DFT results

Compound, Space group, System, Method, Remark, Result
Ba2Ag5Zn3, P-4m2, -, r2SCAN, -, mean Bader basin volume V_Bader of Ba 27.2 Å³; mean Bader basin volume V_Bader of Ag 24.2 Å³; mean Bader basin volume V_Bader of Zn 20.1 Å³
Ge2OBr2, C2/m, -, r2SCAN+rVV10, -, calculated band gap 2.82 eV
Rb2SrCaCl6, P21/c, -, r2SCAN+rVV10, -, number of 4p electrons per rubidium atom in filled states 6.0; normalized first moment of the occupied Rb 4p projected density of states about the VBM -8.07 eV; number of 3p electrons per chlorine atom in filled states 5.8; normalized first moment of the occupied Cl 3p projected density of states about the VBM -0.67 eV
ordered GaSb0.2As0.8, I-4, -, LDA, -, polycrystalline transverse sound velocity 2.799 km/s; elastic-constant Debye temperature T_D 323.9 K
TiRuCuSn, I-4m2, on the lattice of TiRuIrSn, HSE06, -, DOS near E_F (about ±0.2 eV) 0.709 states/eV per atom; Fermi velocity averaged over the Fermi surface 2.432 10⁵ m/s
Sr2Ca(AsO4)2, R-3m, -, r2SCAN, -, Ca NQCC (absolute value) 4.41 MHz; highest nuclear quadrupole resonance frequency of calcium 0.945 MHz; zz component of the As electric-field-gradient tensor in its principal axis system -2.30 ×10²¹ V/m²; EFG asymmetry parameter η at the As site 0.00; As NQCC (absolute value) 17.3 MHz; highest nuclear quadrupole resonance frequency of arsenic 8.64 MHz
wolframite-type MgWO4, P2/c, "F on O's site, site 4g at 0.28 0.39 0.06, in the growth that favours it most", r2SCAN with HSE06 band edges, further charges may be stable, defect formation energy of the +1 charge state for E_F at the valence band edge -2.89 eV; defect formation energy of the 0 charge state for E_F at the valence band edge 0.75 eV
Y4In3Te8, C2/m, -, r2SCAN+rVV10, -, formation enthalpy -1.15 eV atom⁻¹
Ti4AuAg, P4/mmm, "neutral gold-on-titanium antisite defect (AuTi) (next to 4 Au and 8 Ti), 24 atoms per supercell", r2SCAN, -, average outward displacement of the defect's nearest neighbors 0.024 angstrom; greatest distance moved by any host atom 0.059 angstrom
PbGaPuO5, C2/c, -, HSE06, -, calculated band gap 2.28 eV
Mn3N2, I4/mmm, -, MACE-MPA-0 (machine-learned potential), -, atomic volume 9.4 Å3/atom
Li8PoO6, R-3, -, r2SCAN, -, formation enthalpy -1.83 eV atom⁻¹